Simulation summary

formula & symmetry & system & method & remark & result \\
\hline
wurtzite AlN & P63mc & Sc on Al's site next to Sc on Al's site & PBE0 & - & (0/1−) charge transition level above the VBM 5.61 eV \\
Sc3NiAl2 & P4/mmm & - & r2SCAN & - & Sc 3d orbital occupancy per atom 2.0; Sc 3d-band center vs. E_F (occupied states) -1.97 eV; Ni 3d orbital occupancy per atom 8.8; Ni 3d-band center vs. E_F (occupied states) -2.14 eV; Al 3p orbital occupancy per atom 2.5; Al 3p-band center vs. E_F (occupied states) -2.61 eV \\
CoAl2SO8 & Cmmm & -1.6% biaxial strain in the (001) plane & r2SCAN & - & largest atomic spin magnetic moment 0.754 Bohr magnetons; mean in-plane stress (negative in compression) -8.100 GPa \\
ordered Rb0.5Na0.5N2 & I4_1/amd & - & r2SCAN & - & magnetization M 0.28 μ_B/atom \\
Fe2B2O5 & P-1 & - & r2SCAN+U & - & B/G 3.08; longitudinal speed of sound 6.94 km s⁻¹; transverse elastic wave velocity v_t 3.30 km s⁻¹; Debye sound velocity v_D 3.71 km s⁻¹; T_Debye 511 K; κ_L,min 1.6 W/(m K) \\
Au2O(TeO3)2 & Pba2 & - & r2SCAN+rVV10 & - & elastic constant C11 61.7 GPa; elastic constant C12 43.2 GPa; elastic constant C13 14.8 GPa; elastic constant C22 147 GPa; elastic constant C23 42.9 GPa; elastic constant C33 53.7 GPa \\
CaIn2Bi2 (0001) surface & P6_3/mmc & 9.2 Å film & r2SCAN+D3(BJ) & - & surface formation energy 0.74 J/m2 \\
LaAuAsH & P3m1 & (11-20) surface, 10.8 Å film & PBEsol & - & height difference between the highest and lowest nuclei in the film 10.65 Å; min. internuclear distance 1.716 Å \\
Rb3Nd2TbS6 & C2/m & - & r2SCAN+rVV10 & - & atomic volume 28.4 Å3/atom \\
ZnTiF6 & Fm-3m & +3% biaxial strain in the (001) plane, other dimensions held & HSE06+BSE & - & binding energy of the first direct exciton 3.021 eV; first bright exciton energy E_X 4.514 eV; refractive index n at 589 nm with electron-hole interaction 1.605 \\
TiNbGe & P-62m & - & r2SCAN & - & V_zz(Ti) -1.39 ×10²¹ V/m²; asymmetry parameter of the electric field gradient at Ti 0.13; Ti NQCC (absolute value) 8.32 MHz; highest ν_NQR(Ti) 1.78 MHz; V_zz(Nb) -3.84 ×10²¹ V/m²; asymmetry parameter of the electric field gradient at Nb 0.93 \\
bilayer with PbBi2Te4 on top of In2Se3-oct & - & - & r2SCAN+rVV10 & - & adhesion energy 13.48 meV Å⁻²; vertical distance between the layers 3.534 Å; interface dipole barrier -0.164 eV \\
CoPO4 & Cmcm & - & r2SCAN+U & - & effective electron mass in the a direction 4.8 m_e; m_e* along c 24 m_e; effective electron mass in the b direction 29 m_e \\
Zr2WMn3 & R-3m & - & r2SCAN & - & bare Drude plasma energy 3.55 eV; minimum unscreened ħω_p over polarizations 3.19 eV; lowest plasmon energy 9.99 eV; solar-weighted absorptance of an optically thick sample 42 %; visible transmittance T_vis at a film thickness of 10 nm 16 %; width of the hyperbolic frequency range 0.00 eV \\
CVMo & P-3m1 & 2 + 2 superlattice & r2SCAN & - & ρ 7.531 g/cm^3; nearest-neighbor distance averaged over all atoms 2.051 Å; lattice parameter a 2.974 Å; c-axis lattice parameter 9.146 Å; mean interatomic distance between vanadium and its 3 nearest neighbouring atoms 2.016 Å; mean interatomic distance between molybdenum and its 3 nearest neighbouring atoms 2.120 Å \\
NiAu5Zn6 & Immm & - & r2SCAN & - & atomic volume 15.0 Å3/atom \\
Sr3ThS7 & Imm2 & - & r2SCAN+rVV10 & - & E(VB) − E(VB−1) 0.29 eV \\
SrSc(BO3)2 & R-3 & - & HSE06 & - & largest magnitude of the magnetisation integrated over one O-centred atomic sphere 0.12 Bohr magnetons \\
WSi2 on Si(110), with interfacial S & - & - & r2SCAN with HSE06 band edges & this method failed its lab check & Schottky barrier Φ_n 0.30 eV; Schottky barrier Φ_p 0.82 eV \\
WSeS & P-3m1 & F substituting for S (F_S) & r2SCAN+rVV10 with HSE06 band edges & - & zero-phonon line for electron capture in charge state +1 0.76 eV; reorganization energy for electron capture by the q = +1 defect 0.36 eV; mean phonon energy of the q → q − 1 electron-capture transition with q = +1 16 meV; lower bound on the Huang–Rhys factor S for electron capture in charge state +1 22.9; classical electron capture barrier for charge state +1 0.11 eV; photoluminescence peak energy for radiative recombination of a conduction-band electron with the defect in charge state +1 0.40 eV \\
Ba6Mn5O15 & R32 & - & r2SCAN+U shifted to the HSE06 gap & - & ordinary index n_o at 589 nm (E ⊥ c) 2.16; n (E ∥ c, λ = 589 nm) 2.34 \\
RbLuF4 & P2_1/m & - & HSE06 & - & calculated minimum vertical gap between the valence and conduction bands 8.73 eV \\
KSeO2F & P2_1/m & positive charge carriers (holes) & r2SCAN + spin-orbit coupling & - & S at carrier concentration 1e+18 cm⁻³ and T = 600 K 779 uV/K; S at carrier concentration 1e+19 cm⁻³ and T = 600 K 581 uV/K; S at carrier concentration 1e+20 cm⁻³ and T = 600 K 383 uV/K; S at carrier concentration 1e+21 cm⁻³ and T = 600 K 190 uV/K \\
MgMn2Pt9 & P4/mmm & - & r2SCAN & - & largest spin magnetic moment in an atom-centered sphere 4.05 Bohr magnetons \\